| compound | space group | case | theory | remark | result |
|---|---|---|---|---|---|
| CaBiO3 | R3 | - | r²SCAN + SOC | - | valence spin splitting 6 meV; conduction spin splitting 13 meV; conduction spin splitting coefficient α 0.19 eV Å |
| Sr3Mg7Ag2 | R-3m | - | r²SCAN | metallic, and in good metals electrons carry most of the heat | bulk over shear modulus 1.91; longitudinal sound speed 4.12 km/s; transverse sound speed 2.29 km/s; mean sound speed 2.55 km/s; Debye temperature 250 K; minimum lattice thermal conductivity 0.53 W/(m K) |
| C10H6N8 | P21/c | - | HSE06 | - | calculated band gap 2.79 eV |
| ordered Hf0.75Ti0.25C | R-3m | - | r²SCAN | - | volume 11.9 Å³/atom |
| ErZnAsO | P4/nmm | - | r²SCAN | - | hole Frohlich coupling 1.32; hole polaron binding 41 meV; hole polaron mass 0.58 m_e; mean longitudinal polar phonon 30 meV |
| Cd2SeTe | R3m | - | GW (G0W0 from HSE06) | - | calculated smallest direct gap 1.329 eV |
| tetragonal Ruddlesden–Popper Ca3Mn2O7 | - | - | r²SCAN+U | - | mean Bader basin volume (Ca) 11.5 Å³; mean Bader basin volume (Mn) 6.2 Å³; mean Bader basin volume (O) 12.2 Å³ |
| Ni2CrV3(PO4)6 | P1 | - | r²SCAN+U | - | electrons per atom (filled shells, Ni 3d) 8.2; band centre from the valence band top (filled shells, Ni 3d) -4.59 eV; electrons per atom (filled shells, Cr 3d) 4.0; band centre from the valence band top (filled shells, Cr 3d) -3.29 eV; electrons per atom (filled shells, V 3d) 3.0; band centre from the valence band top (filled shells, V 3d) -3.89 eV |
| Fe3Al8 | C2/c | - | r²SCAN | - | bulk modulus 114 GPa |
| TaMn4Pt15 | P4/mmm | - | r²SCAN | - | magnetisation 0.73 T; spin polarisation at Fermi level 18 % |
| ZrS3/SnSe2 van der Waals heterostructure | - | - | r²SCAN+rVV10 with HSE06 band edges | - | electron barrier from the lower sheet into the upper 0.388 eV |
| Ni2IrZn8 | C2/m | - | r²SCAN | - | absorption of a small sphere in water (400 to 700 nm) 16 μm²/μm³; absorption of a small sphere in water (700 to 1350 nm) 5.1 μm²/μm³ |
| Tc2FeGe3 | Cmmm | (001) surface plane | RPBE | - | adsorption energy of H by RPBE -0.61 eV; adsorption energy of N by RPBE -0.47 eV; adsorption energy of H less that of N by RPBE -0.137 eV |
| AgInGeSe4 | I-4 | free holes | r²SCAN + SOC | - | Seebeck coefficient at 300 K (doping 1e+18 per cm³) 573 μV/K; Seebeck coefficient at 300 K (doping 1e+19 per cm³) 378 μV/K; Seebeck coefficient at 300 K (doping 1e+20 per cm³) 203 μV/K; Seebeck coefficient at 300 K (doping 1e+21 per cm³) 89 μV/K |
| Fe5Pt | Cmmm | - | r²SCAN + SOC | - | magnetic hardness parameter 0.53; bound on the energy product 1026 kJ/m³; spin magnetisation 2.27 T |
| Sc3Ag4Si4 | Immm | - | r²SCAN | - | plasma frequency 3.54 eV; rms Fermi velocity 4.67 ×10⁵ m/s; resistivity times mean free path 20.1 ×10⁻¹⁶ Ω m²; lowest plasma frequency 2.85 eV; highest plasma frequency 4.39 eV; resistivity times mean free path along best axis 12.0 ×10⁻¹⁶ Ω m² |